First-principles data

With DFT (PBEsol), we obtain for cubic copper (Cu) (No. 225) a linear CTE α_avg (300 K) of 14.24 ×10⁻⁶ K⁻¹, a mean Gruneisen parameter ⟨γ⟩ (300 K) of 2.039, a C_P(T = 300 K) of 24.25 J/(mol K) and an entropy at 298.15 K of 31.29 J/(mol K). Measurements on Cu (Fm-3m) find a linear thermal expansion coefficient of 16.6 10⁻⁶/K (fcc, 298 K), a Grüneisen parameter of 1.96 (derived from expansion, compressibility and heat capacity), a heat capacity of 24.3 J/(mol K) (293 K) and a standard entropy of 33.15 J/(mol K) (native copper, 298 K).